DFT results

## ScRh₃ (100)/RbTmS₂ (10-11)
r2SCAN+rVV10 results
remark: this method failed a lab check: work of separation
work of separation per unit area: 1.75 J m-2

## In (101)/AlInN₂ (100) [wurtzite (11-20)], lattice match 3
r2SCAN+rVV10 results
remark: this method failed a lab check: work of separation
work of separation per unit area: 1.62 J m-2

## Bi₂O₂Se (103)/Bi₂TeO₆ (111)
r2SCAN+rVV10 results
work of separation per unit area: 0.894 J m-2
smallest cross-interface atomic separation: 2.21 Å
interface dipole (ID): 0.0517 eV

## Li (110)/Zn₂SnO₄ (010) [spinel (110)]
r2SCAN+rVV10 results
remark: this method failed a lab check: work of separation
work of separation per unit area: 3.80 J m-2

## tetragonal MoO₂ (101)/ferroelectric orthorhombic HfO₂ (210)
r2SCAN+rVV10 results
remark: this method failed a lab check: work of separation
work of separation per unit area: 2.07 J m-2

## Na (110)/InGaZnO₄ (11-20)
r2SCAN+rVV10 results
remark: this method failed a lab check: work of separation
work of separation per unit area: 1.52 J m-2

## I4/mmm TiGa3(101) on P42/mnm MoO2(101), fit 2
r2SCAN+rVV10 results
work of separation per unit area: 2.77 J m-2
smallest cross-interface atomic separation: 1.92 Å

## Pd (110)/Mg₂Ge (111)
r2SCAN+rVV10 results
remark: this method failed a lab check: work of separation
work of separation per unit area: 3.21 J m-2

## RuO₂ (100)/Pt₂B (0001)
r2SCAN+rVV10 results
work of separation per unit area: 1.87 J m-2
smallest cross-interface atomic separation: 1.99 Å
Φ(film) − Φ(substrate): 0.401 eV

## CoAl (100)/IrSi (011)
r2SCAN+rVV10 results
work of separation per unit area: 4.63 J m-2
smallest cross-interface atomic separation: 2.12 Å
Φ(film) − Φ(substrate): -0.56 eV

## CoPt (001)/ZnAs (100)
r2SCAN+rVV10 results
remark: this method failed a lab check: work of separation
work of separation per unit area: 2.40 J m-2

## ScGe₂ (021)/BiScO₃ (010)
r2SCAN+rVV10 results
remark: this method failed a lab check: work of separation
work of separation per unit area: 1.43 J m-2

## CuBr (110)/cubic ZnS (110)
r2SCAN+rVV10 results
work of separation per unit interface area: 0.85 J m-2
min. cross-interface atomic distance: 2.17 Å
interfacial dipole step Δ_dip: -0.15 eV

## Cs₂Se₃ (010)/Si (110), lattice match 3
r2SCAN+rVV10 results
work of separation per unit area: 0.694 J m-2
smallest cross-interface atomic separation: 2.38 Å
interface dipole (ID): -2.63 eV

## Si (111)/InBr (010)
r2SCAN+rVV10 results
work of separation per unit area: 0.970 J m-2
smallest cross-interface atomic separation: 2.56 Å
interface dipole (ID): 0.701 eV

## MgSiAs₂ (001)/hexagonal MoTe₂ (0001), lattice match 2
r2SCAN+rVV10 results
work of separation per unit area: 0.279 J m-2
smallest cross-interface atomic separation: 3.07 Å
interface dipole (ID): 0.267 eV

## P-4m2 AlInP2(100) [zincblende (110)] on Pn-3m SiC2N4(110)
r2SCAN+rVV10 results
work of separation per unit area: 0.76 J m-2
smallest cross-interface atomic separation: 1.93 Å
interface dipole (ID): 0.71 eV

## Au (100)/monoclinic ZrO₂ (110)
r2SCAN+rVV10 results
remark: this method failed a lab check: work of separation
work of separation per unit area: 0.984 J m-2

## Fd-3m LaMg2(100) on Ibam SiS2(010)
r2SCAN+rVV10 results
remark: this method failed a lab check: work of separation
work of separation per unit area: 0.485 J m-2

## P21 Te2O5(001) on I41/amd TiO2(101)
r2SCAN+rVV10 results
work of separation per unit area: 0.72 J m-2
smallest cross-interface atomic separation: 2.03 Å

## Zr₃GeO₈ (001)/TaON (100)
r2SCAN+rVV10 results
work of separation per unit area: 3.03 J m-2
smallest cross-interface atomic separation: 2.02 Å
interface dipole (ID): -0.688 eV

## Pm-3m ZrRu(110) on P63/mmc BN(0001)
r2SCAN+rVV10 results
remark: this method failed a lab check: work of separation
work of separation per unit area: 0.500 J m-2

## P63/mmc Ti3SiC2(0001) on I4/mcm TiSb2(112)
r2SCAN+rVV10 results
work of separation per unit area: 3.37 J m-2
smallest cross-interface atomic separation: 2.72 Å
Φ(film) − Φ(substrate): 0.134 eV

## In (110)/ZrS₃ (001)
r2SCAN+rVV10 results
remark: this method failed a lab check: work of separation
work of separation per unit area: 0.409 J m-2

## InGaSb₂ (112) [zincblende (110)]/Na₂PtO₂ (001)
r2SCAN+rVV10 results
work of separation per unit area: 0.477 J m-2
smallest cross-interface atomic separation: 2.30 Å
interface dipole (ID): 1.57 eV

## FeP₂ (010)/PbSe (110), lattice match 2
r2SCAN+rVV10 results
work of separation per unit area: 0.753 J m-2
smallest cross-interface atomic separation: 2.31 Å
interface dipole (ID): 1.25 eV

## P63/mmc WB2(10-12) on P4/mmm PdHg(101)
r2SCAN+rVV10 results
work of separation per unit area: 2.68 J m-2
smallest cross-interface atomic separation: 2.12 Å
Φ(film) − Φ(substrate): 0.05 eV

## YSe (100)/ZrOS (100)
r2SCAN+rVV10 results
remark: this method failed a lab check: work of separation
work of separation per unit area: 1.71 J m-2

## Pbam PbZrO3(100) on Fm-3m Rb2O(110)
r2SCAN+rVV10 results
work of separation per unit area: 1.41 J m-2
smallest cross-interface atomic separation: 1.91 Å
interface dipole (ID): 1.05 eV

## TaS₂ (0001)/NdHg (100)
r2SCAN+rVV10 results
work of separation per unit area: 2.93 J m-2
smallest cross-interface atomic separation: 2.64 Å
Φ(film) − Φ(substrate): 2.95 eV

## F-43m CdS(111)B on P63/mmc CaIn2P2(0001), fit 3
r2SCAN+rVV10 results
work of separation per unit area: 1.46 J m-2
smallest cross-interface atomic separation: 2.46 Å
interface dipole (ID): 1.79 eV

## F-43m ScPdSb(110) on Pbca ZnAs(010)
r2SCAN+rVV10 results
work of separation per unit area: 1.34 J m-2
smallest cross-interface atomic separation: 2.47 Å
interface dipole (ID): -0.39 eV